Simulation summary

r²SCAN run on BiIF2 (P3m1) finished: unit cell volume = 95.28 Å³, number of atoms in the cell = 4, volume per atom = 23.82 Å³
OFR2 run on WB2 (Cmmm) finished: unit cell volume (6 atoms) = 52.59 Å³
SevenNet-0 (machine-learned potential) run on InGa2ScN4 (P-42m) finished: cell volume = 108.0 Å³, number of formula units Z = 1
PBE run on HoMo3Ni9 (Imm2) finished: unit cell volume = 339.0 Å³, number of formula units Z = 2, volume per atom = 13.04 Å³
r²SCAN run on Ba2Fe2Al2H13 (P1) finished: unit-cell volume = 186.8 Å³, number of atoms in the cell = 19
r²SCAN run on NbCu2Zn3 (P4/mmm) finished: unit cell volume = 81.42 Å³, number of formula units Z = 1
LDA run on MoNi2 (P6/mmm) finished: unit cell volume = 34.80 Å³, number of formula units Z = 1
r²SCAN run on Hf3NbO8 (P2/m) finished: unit cell volume (12 atoms) = 147.4 Å³
r2SCAN+D3(BJ)-ATM run on RbICl (P-1) finished: unit cell volume (Z = 2) = 241.0 Å³, volume per atom = 40.17 Å³
r²SCAN run on TiPtSi (Pnma) finished: unit cell volume (Z = 4) = 177.0 Å³
B3LYP run on Pt2Al3 (P-3m1) finished: unit cell volume = 82.05 Å³, number of formula units Z = 1, volume per atom = 16.41 Å³
PET-MAD-S 1.6 (machine-learned potential) run on ZrCd6 (Fm-3m) finished: volume of the conventional unit cell = 672.1 Å³, number of atoms in the cell = 28
LDA run on ZrZnIn (P63/mmc) finished: volume of the conventional unit cell (Z = 2) = 109.3 Å³
PET-OMat-S (machine-learned potential) run on ordered Ba0.5Ca0.5MnO3 (Fm-3m) (remark: not the ground state) finished: conventional cell volume (40 atoms) = 479.6 Å³
MACE-MPA-0 (machine-learned potential) run on TiNbCN (R3m) finished: volume of the unit cell (hexagonal axes, 12 atoms) = 125.3 Å³
r²SCAN run on Ca2Pd7ZnP3 (I-4m2) finished: unit cell volume = 434.2 Å³, number of atoms in the cell = 26